Task: estimate the r2SCAN result for Sc2MnSe4 [C2/m].
Answer: CV,m at 50 K 53.2 J/(mol K), CV,m at 100 K 116.2 J/(mol K), CV,m at 200 K 155.4 J/(mol K), CV,m at 298 K 165.2 J/(mol K), CV,m at 600 K 172.2 J/(mol K) and CV,m at 1000 K 173.6 J/(mol K)

Task: estimate the r2SCAN result for AlPdCa2O6 [P21/c].
Answer: E_above_hull 75 meV per atom, atomisation energy per atom 5.15 eV atom⁻¹, D(EF) 0.54 per eV per atom, band-structure Sommerfeld coefficient γ_band 12.7 mJ/(mol K²) and mass density 4.79 g cm⁻³

Task: estimate the r2SCAN result for CaSr4F10 [I4/m].
Answer: lattice vibrational entropy at 50 K 22 J/(mol K), lattice vibrational entropy at 100 K 99 J/(mol K), lattice vibrational entropy at 200 K 267 J/(mol K), lattice vibrational entropy at 298 K 396 J/(mol K), lattice vibrational entropy at 600 K 642 J/(mol K) and lattice vibrational entropy at 1000 K 830 J/(mol K)

Task: estimate the PBEsol+DMFT result for NiCaO2 [P4/mmm] (at 8 gigapascals).
Answer: linear specific heat coefficient γ 38.912 mJ/(mol K²)

Task: estimate the r2SCAN result for Ti3Mn3SiAs2 [P-62m].
Answer: E_above_hull 0.0 meV per atom, atomisation energy per atom 4.55 eV atom⁻¹, D(EF) 0.46 per eV per atom, band-structure Sommerfeld coefficient γ_band 9.81 mJ/(mol K²) and mass density 6.11 g cm⁻³

Task: estimate the r2SCAN result for ZnCuTi2 [P4/mmm].
Answer: E_above_hull 41 meV per atom, atomisation energy per atom 3.85 eV atom⁻¹, D(EF) 0.68 per eV per atom, band-structure Sommerfeld coefficient γ_band 6.44 mJ/(mol K²) and mass density 6.30 g cm⁻³

Task: estimate the PBEsol+DMFT result for CuAl2-type Sn2Fe (biaxially strained by -2.4% in the (001) plane).
Answer: linear specific heat coefficient γ 34.08 mJ/(mol K²)

Q: What does r2SCAN give for Rh4NiY5 [P4/mmm]?
A: The E_above_hull is 14 meV per atom, the atomisation energy per atom is 5.46 eV atom⁻¹, the D(EF) is 0.49 per eV per atom, the band-structure Sommerfeld coefficient γ_band is 11.6 mJ/(mol K²) and the mass density is 7.68 g cm⁻³.

Q: What does PBEsol+DMFT give for MnNbSb [P4/nmm]?
A: The linear specific heat coefficient γ is 9.180 mJ/(mol K²).

Q: What does r2SCAN give for MnUAsN [P4/nmm]?
A: The E_above_hull is 0.0 meV per atom, the atomisation energy per atom is 5.27 eV atom⁻¹, the D(EF) is 0.46 per eV per atom, the band-structure Sommerfeld coefficient γ_band is 4.32 mJ/(mol K²), the mass density is 9.24 g cm⁻³ and the DFT+SOC formation energy is -1.203 eV atom⁻¹.

Task: estimate the r2SCAN+U result for FeLiP2O7 [P21].
Answer: lattice vibrational entropy at 50 K 8 J/(mol K), lattice vibrational entropy at 100 K 35 J/(mol K), lattice vibrational entropy at 200 K 102 J/(mol K), lattice vibrational entropy at 298 K 164 J/(mol K), lattice vibrational entropy at 600 K 309 J/(mol K) and lattice vibrational entropy at 1000 K 436 J/(mol K)

Task: estimate the PBEsol+DMFT result for NiRhCo2La2 [C2/m].
Answer: linear specific heat coefficient γ 27.438 mJ/(mol K²)

Task: estimate the r2SCAN result for Pd4Pt [R-3m].
Answer: E_above_hull 7 meV per atom, atomisation energy per atom 4.43 eV atom⁻¹, D(EF) 1.50 per eV per atom, band-structure Sommerfeld coefficient γ_band 17.65 mJ/(mol K²), mass density 13.73 g cm⁻³ and DFT+SOC formation energy -0.015 eV atom⁻¹

Task: estimate the r2SCAN result for RhCo2Y5 [I4/mcm].
Answer: E_above_hull 51 meV per atom, atomisation energy per atom 4.70 eV atom⁻¹, D(EF) 0.81 per eV per atom, band-structure Sommerfeld coefficient γ_band 15.28 mJ/(mol K²) and mass density 6.00 g cm⁻³

Task: estimate the r2SCAN result for SnZn4Rh5 [P4/mmm].
Answer: E_above_hull 57 meV per atom, atomisation energy per atom 4.09 eV atom⁻¹, D(EF) 0.30 per eV per atom, band-structure Sommerfeld coefficient γ_band 7.1 mJ/(mol K²), mass density 10.64 g cm⁻³ and DFT+SOC formation energy -0.451 eV atom⁻¹

Task: estimate the r2SCAN result for CuPdSc2 [P4/mmm].
Answer: E_above_hull 2 meV per atom, atomisation energy per atom 4.60 eV atom⁻¹, D(EF) 0.69 per eV per atom, band-structure Sommerfeld coefficient γ_band 6.48 mJ/(mol K²) and mass density 6.20 g cm⁻³

Task: estimate the PBEsol+DMFT result for Ni4ZrMg [F-43m].
Answer: linear specific heat coefficient γ 8.790 mJ/(mol K²)

Q: What does r2SCAN give for Al2GaIn2P5 [I-4m2]?
A: The min. optical phonon freq. at Γ (imag. as negative) is 60.61 1/cm, the mean coefficient of linear thermal expansion at T = 300 K is 3.795 ×10⁻⁶ K⁻¹, the average Grüneisen parameter at 300 K is 0.573, the heat capacity Cp at 300 K is 216.4 J/(mol K) and the S_298.15 is 265.3 J/(mol K).

Task: estimate the r2SCAN result for Ni6Mg6La [Immm].
Answer: E_above_hull 73 meV per atom, atomisation energy per atom 3.34 eV atom⁻¹, D(EF) 0.46 per eV per atom, band-structure Sommerfeld coefficient γ_band 14.3 mJ/(mol K²) and mass density 5.19 g cm⁻³

Task: estimate the PBEsol+DMFT result for CoLiN [Pmn21].
Answer: linear specific heat coefficient γ 5.565 mJ/(mol K²)

Q: What does r2SCAN+rVV10 give for BaSe2 [C2/c]?
A: The CV,m at 50 K is 39.3 J/(mol K), the CV,m at 100 K is 60.3 J/(mol K), the CV,m at 200 K is 70.5 J/(mol K), the CV,m at 298 K is 72.9 J/(mol K), the CV,m at 600 K is 74.4 J/(mol K) and the CV,m at 1000 K is 74.7 J/(mol K).

Q: What does r2SCAN give for GaTi8N4 [I4/m]?
A: The E_above_hull is 49 meV per atom, the atomisation energy per atom is 5.96 eV atom⁻¹, the D(EF) is 0.51 per eV per atom, the band-structure Sommerfeld coefficient γ_band is 15.6 mJ/(mol K²) and the mass density is 5.20 g cm⁻³.

Task: estimate the r2SCAN result for ZnPdRhMg [F-43m].
Answer: E_above_hull 1 meV per atom, atomisation energy per atom 3.78 eV atom⁻¹, D(EF) 0.29 per eV per atom, band-structure Sommerfeld coefficient γ_band 2.68 mJ/(mol K²) and mass density 8.74 g cm⁻³

Q: What does PBEsol+DMFT give for NbIr7 [Fm-3m] (on the lattice of ZrIr7)?
A: The linear specific heat coefficient γ is 15.576 mJ/(mol K²).